First-principles data

| Crystal | Space group | Case | Theory | Remark | Cleavage energy [J/m2] |
|---|---|---|---|---|---|
| SnZrS<sub>2</sub>Te<sub>2</sub> | Pm | ultrathin sheet, 5 layers | rVV10 | doubtful | 0.39 |
| Sb6SSe3Te5 | Cm | sheet, 1 layer | r2SCAN+D4 | - | 0.25 |